Computed values

DFT (r2SCAN) gives Co9VTa2 (P4/mmm) a CIE L* of 83, an a* (CIELAB colour) of 2, a b* of -1 and a C* value in CIELAB color space of 2. DFT (r2SCAN) gives W3V8Zr (P3m1) a CIE L* of 82, an a* (CIELAB colour) of 0.00, a b* of 0.00 and a C* value in CIELAB color space of 1. DFT (r2SCAN) gives TiNaSe2 (R-3m) a CIE L* of 58, an a* (CIELAB colour) of -2, a b* of -3 and a C* value in CIELAB color space of 4. DFT (r2SCAN) predicts that Sc5ZnIn3 (P63/mcm) has a CIE L* of 74, an a* (CIELAB colour) of 3, a b* of 9 and a C* value in CIELAB color space of 9. DFT (r2SCAN) predicts that AuPtPdNi (P4mm) has a CIE L* of 85, an a* (CIELAB colour) of 1, a b* of 5 and a C* value in CIELAB color space of 6.